Simulation summary

Within HSE12s, MgAg2ZrSe4 (I-4) is found to have a frequency of the lowest Γ-point optical mode (negative values denote imaginary frequencies) of 31.81 1/cm.
Within PET-OMAD-S (machine-learned potential), Ca2GaAl (Cmcm) is found to have a frequency of the lowest Γ-point optical mode (negative values denote imaginary frequencies) of 89.23 1/cm.
Within GGA-PBEsol, YZrSn4 (F-43m) is found to have a frequency of the lowest Γ-point optical mode (negative values denote imaginary frequencies) of -66.29 1/cm.
Within MACE-MPA-0+D3(BJ) (machine-learned potential), InSb3STe5 (Pm) (lattice fixed to that of BiSb3STe5) is found to have a frequency of the lowest Γ-point optical mode (negative values denote imaginary frequencies) of 31.91 1/cm.
Ir2SbAsSe2 (P21) (uniaxial ε_[001] = -2.25%, ε⊥ = 0) was studied in r²SCAN, where its frequency of the lowest Γ-point optical mode (negative values denote imaginary frequencies) equals 110.5 1/cm, its ε∞ (isotropic average) equals 15.52 and its polarization-averaged long-wavelength refractive index equals 3.939.
Within PET-MAD-S 1.6 (machine-learned potential), wurtzite GaN (P63mc) is found to have a frequency of the lowest Γ-point optical mode (negative values denote imaginary frequencies) of 142.5 1/cm.
SnSbAsO6 (P312) was studied in SOGGA, where its frequency of the lowest Γ-point optical mode (negative values denote imaginary frequencies) equals 82.78 1/cm.
Ta4Mo (R-3m) was studied in GGA-PBEsol, where its frequency of the lowest Γ-point optical mode (negative values denote imaginary frequencies) equals 126.8 1/cm.
MgNbAl4 (F-43m) was studied in GGA-PBEsol, where its frequency of the lowest Γ-point optical mode (negative values denote imaginary frequencies) equals 99.23 1/cm.
Within GGA-PBEsol, ScCu2GaO4 (P-3m1) is found to have a frequency of the lowest Γ-point optical mode (negative values denote imaginary frequencies) of 42.94 1/cm, an ε∞ (isotropic average) of 6.064, an average κL at 300 K of 14.23 W/(m·K), a lattice thermal conductivity perpendicular to the c axis at 300 K of 11.25 W/(m·K), a c-axis component of the lattice thermal conductivity tensor at 300 K of 20.21 W/(m·K) and an isotropic average of the lattice thermal conductivity tensor at 300 K in the absence of isotopic disorder of 14.44 W/(m·K).
Within r²SCAN, Co2Ni2GeSi (P4mm) (lattice fixed to that of Pd2Ni2GeSi) (remark: doubtful: the cells may be in different spin or electronic states, so their differences needn't come from the stated change) is found to have a frequency of the lowest Γ-point optical mode (negative values denote imaginary frequencies) of 96.12 1/cm.
NaAsS2 (C2/c) was studied in PET-OMat-S (machine-learned potential), where its frequency of the lowest Γ-point optical mode (negative values denote imaginary frequencies) equals 45.26 1/cm.
Within EAM (force field), Ta2FeCoCu4 (Cmmm) is found to have a frequency of the lowest Γ-point optical mode (negative values denote imaginary frequencies) of 68.69 1/cm.
Within SevenNet-0 (machine-learned potential), cubic Li3Sb (strained +1.2% in shear between [110] and [001]) is found to have a frequency of the lowest Γ-point optical mode (negative values denote imaginary frequencies) of 144.9 1/cm.
LuCuO2 (R-3m) ((10-10) biaxial strain, ε∥ = +2%, ε⊥ = 0) was studied in HSE, where its frequency of the lowest Γ-point optical mode (negative values denote imaginary frequencies) equals 110.8 1/cm.
Within MACE-MPA-0 (machine-learned potential), Lu2PdAg (P4/mmm) is found to have a frequency of the lowest Γ-point optical mode (negative values denote imaginary frequencies) of 56.02 1/cm.
Within vdW-DF-C09, Cs2K2OCl2 (I4/mmm) is found to have a frequency of the lowest Γ-point optical mode (negative values denote imaginary frequencies) of 34.85 1/cm.
Pt2Al3 (P-3m1) (-2.4% uniaxial deformation along [0001]) was studied in MEAM (force field), where its frequency of the lowest Γ-point optical mode (negative values denote imaginary frequencies) equals 143.5 1/cm.
In2S3 (R-3m) was studied in r²SCAN+rVV10, where its frequency of the lowest Γ-point optical mode (negative values denote imaginary frequencies) equals -79.35 1/cm.
ordered Sr0.5Ca0.5S2 (P2/c) was studied in HSE, where its frequency of the lowest Γ-point optical mode (negative values denote imaginary frequencies) equals 58.19 1/cm.
CsLiZrBr4Cl2 (C2) was studied in r²SCAN, where its frequency of the lowest Γ-point optical mode (negative values denote imaginary frequencies) equals 23.25 1/cm, its ε∞ (isotropic average) equals 2.821 and its polarization-averaged long-wavelength refractive index equals 1.680.
Within r²SCAN, Ba3Al3Ge2SbO14 (P321) is found to have a frequency of the lowest Γ-point optical mode (negative values denote imaginary frequencies) of 86.93 1/cm, an ε∞ (isotropic average) of 3.142, a polarization-averaged long-wavelength refractive index of 1.772 and a birefringence (ne − no) of -0.004.
Sc6Al2O (Fm-3m) was studied in HSE, where its frequency of the lowest Γ-point optical mode (negative values denote imaginary frequencies) equals 103.5 1/cm.
In4AlP3Sb2 (Imm2) (P = 2 GPa) was studied in r²SCAN, where its frequency of the lowest Γ-point optical mode (negative values denote imaginary frequencies) equals 31.68 1/cm.
Within GGA-PBEsol, BaMgSe2 (Cmcm) is found to have a frequency of the lowest Γ-point optical mode (negative values denote imaginary frequencies) of -39.79 1/cm, an ε∞ (isotropic average) of 5.609 and a polarization-averaged long-wavelength refractive index of 2.368.
CaTlSbBr2Cl4 (C2) (-1.5% uniaxial deformation along [001]) was studied in r²SCAN, where its frequency of the lowest Γ-point optical mode (negative values denote imaginary frequencies) equals 19.88 1/cm, its ε∞ (isotropic average) equals 3.551 and its polarization-averaged long-wavelength refractive index equals 1.884.
TaTi2W3 (Amm2) was studied in HSE, where its frequency of the lowest Γ-point optical mode (negative values denote imaginary frequencies) equals 125.5 1/cm.
RbCd4P2Bi (R-3m) was studied in r²SCAN, where its frequency of the lowest Γ-point optical mode (negative values denote imaginary frequencies) equals 26.10 1/cm.
Within r²SCAN, RbPtO6I (P312) is found to have a frequency of the lowest Γ-point optical mode (negative values denote imaginary frequencies) of 68.94 1/cm, an ε∞ (isotropic average) of 3.701, a polarization-averaged long-wavelength refractive index of 1.924 and a birefringence (ne − no) of -0.523.
Within r²SCAN, Zn2SiO4 (P-3m1) (remark: doubtful: two programs disagree under PBEsol) is found to have a frequency of the lowest Γ-point optical mode (negative values denote imaginary frequencies) of 21.70 1/cm.
Within r²SCAN+rVV10, Ca3Tl3SeS2Cl3 (Cm) (-1% uniaxial deformation along [100]) is found to have a frequency of the lowest Γ-point optical mode (negative values denote imaginary frequencies) of 41.78 1/cm.
Mg4GeS2O3 (Cm) was studied in GGA-PBEsol, where its frequency of the lowest Γ-point optical mode (negative values denote imaginary frequencies) equals -277.5 1/cm, its ε∞ (isotropic average) equals 5.500 and its polarization-averaged long-wavelength refractive index equals 2.345.